compound; space group; case; functional; remark; result
Li4TaNb3O12; R3; W on Ta's site; DD-RSH-CAM; -; "E(+/0) - E_VBM 4.68 eV; E_CBM - E(+/0) 1.56 eV; E(0/-) - E_VBM 4.86 eV; E_CBM - E(0/-) 1.39 eV; E(-/2-) - E_VBM 5.26 eV; E_CBM - E(-/2-) 0.98 eV"
alpha-magnesium pyrovanadate; -; point defect Pm_Mg, 4e site (0.31, 0.11, 0.18); r²SCAN with HSE06 band edges; "further charges may be stable; 4f levels left out"; "E(+/0) - E_VBM 3.71 eV; E_CBM - E(+/0) 1.08 eV"
monoclinic zirconium(IV) oxide; -; Y_Zr-Si_Zr associate; PBE0; the host may rearrange around Si_Zr–Y_Zr(+1); E(+/0) - E_VBM 0.94 eV
tetragonal AgCu2PSe4; I-42m; point defect Ag_i; r²SCAN with HSE06 band edges; further charges may be stable; "E(+/-) - E_VBM 1.22 eV; E_CBM - E(+/-) 0.03 eV"
β-Ga2O3; C2/m; Ca on Ga's site next to Zn on Ga's site; PBE0; -; "E(0/-) - E_VBM 1.36 eV; E(-/2-) - E_VBM 1.93 eV"
orthorhombic Bi2Al4O9 (bismuth aluminum oxide); Pbam; point defect Fe_Al, 4e site (0, 0, 0.26); r²SCAN with HSE06 band edges; -; "E(2+/+) - E_VBM 0.68 eV; E_CBM - E(2+/+) 3.42 eV; E(+/0) - E_VBM 1.28 eV; E_CBM - E(+/0) 2.82 eV; E(0/-) - E_VBM 3.58 eV"
monoclinic O4SeTe; Cc; point defect Cl_O, Wyckoff position 4a (0.5, 0.25, 0.82); HSE06; -; "E(+/-) - E_VBM 2.37 eV; E_CBM - E(+/-) 1.82 eV"
monoclinic LaTa3O9 (lanthanum tantalum oxide); C2/m; point defect Mg_La; HSE06; -; "E(+/-) - E_VBM 0.84 eV; E_CBM - E(+/-) 2.95 eV"
cassiterite (tin(IV) oxide); -; Ga_Sn-Al_Sn associate; r²SCAN; "the host may rearrange around Al_Sn–Ga_Sn(+1); a lower state of Al_Sn–Ga_Sn(+1) may be missing"; E(+/-) - E_VBM -0.10 eV
zinc-blende aluminium arsenide; F-43m; O_As-C_As associate; HSE06; -; "E(0/2-) - E_VBM 1.83 eV; E_CBM - E(0/2-) 0.26 eV"
tetragonal AgCu2PS4; I-42m; point defect Cu_Ag; r²SCAN with HSE06 band edges; -; "E(0/2-) - E_VBM 2.37 eV; E_CBM - E(0/2-) 0.16 eV"
monoclinic HfO2; P21/c; C on O's site next to interstitial Li; PBE0; at or just beyond a band edge in HSE06; "E(-/3-) - E_VBM 6.26 eV; E_CBM - E(-/3-) 0.19 eV"
monoclinic BiO4Te; C2; point defect V_Te; HSE06; further charges may be stable; "E(2+/+) - E_VBM 0.50 eV; E_CBM - E(2+/+) 3.24 eV; E(+/0) - E_VBM 1.32 eV; E_CBM - E(+/0) 2.42 eV; E(0/-) - E_VBM 1.33 eV; E_CBM - E(0/-) 2.42 eV"
rhombohedral Ge2SeTe; R3m; point defect H_i; r²SCAN+rVV10 with HSE06 band edges; -; "E(0/-) - E_VBM 0.01 eV; E_CBM - E(0/-) 0.44 eV"
anatase titanium(IV) oxide; I41/amd; Nb_Ti-Mg_Ti associate; r²SCAN; "the host may rearrange around Mg_Ti–Nb_Ti(+2); the host may rearrange around Mg_Ti–Nb_Ti(+1)"; E(2+/+) - E_VBM -0.07 eV
tetragonal MgHgTe2 (magnesium mercury telluride); I-42d; point defect V_Hg; r²SCAN+rVV10 with HSE06 band edges; further charges may be stable; "E(2+/0) - E_VBM 0.25 eV; E_CBM - E(2+/0) 1.38 eV; E(-/2-) - E_VBM 0.67 eV; E_CBM - E(-/2-) 0.96 eV"